First-principles data

[r2SCAN with spin–orbit coupling] K6O(AsO4)Cl (F-43m): Eg (r2SCAN+SOC) = 2.13 eV
[r2SCAN] AlIrO3 (P21/c) (remark: the magnetic order is undecided): maximum magnetic moment on an individual atom = 0.17 μB, saturation magnetization = 0.00 T, absolute value of the spin polarization at EF = 0.00 %, FM stabilisation energy against the most favourable competing order = -3 meV per magnetic atom
[HSE06] Na2SrPaF8 (I-4m2): computed Eg (direct) = 3.24 eV
[PBEsol] ilmenite-type zinc tin trioxide, Co_Zn, sublattice concentration 1/8: substitution energy = 1.94 eV
[r2SCAN] Cu2PS4 (I-42m): B0 = 49 GPa
[r2SCAN] LiEuLuS3 (C2/m): mean Li Bader volume = 3.7 Å3, mean Eu Bader volume = 19.7 Å3, mean Lu Bader volume = 13.6 Å3, mean S Bader volume = 29.9 Å3
[r2SCAN+rVV10] BaPtSb (P-6m2): 450 nm reflectance = 39 %, 550 nm reflectance = 53 %, 633 nm reflectance = 53 %, 650 nm reflectance = 55 %
[r2SCAN+rVV10] C10H28Cl2N2O2S2 (P-1): me* at 13° from the (010) plane normal = 1.2 m₀, effective mass mn* for electrons 14° away from the a axis = 1.9 m₀, me* at 4° from the ab-plane normal = 5.2 m₀
[r2SCAN with HSE06 band edges] ilmenite-type CuVO3 (R-3), Cu_i: (0/+) defect level above the top of the valence band = 1.05 eV, (0/+) defect level below the bottom of the conduction band = 0.40 eV
[r2SCAN+rVV10] amorphous Ge18Te82 (remark: a learned potential made the glass; this method failed its lab check; its conductivities tend to be low): κAF at 600 K = 0.127 W/mK
[r2SCAN] V6CrSi (Pm-3): Curie temperature (Tc) = 699 K, TMF = 874 K, Curie–Weiss temperature = 874 K, width of the magnon spectrum = 400 meV
[r2SCAN with HSE06 band edges] film of TaRh3 on InAlP2(001) (remark: this method failed its lab check): electron Schottky barrier = 0.86 eV, hole Schottky barrier = 1.37 eV